{"compound": "NiCeGe", "space_group": "P6₃/mmc", "method": "HSE06", "calculated direct gap E_g,dir [eV]": 0.621}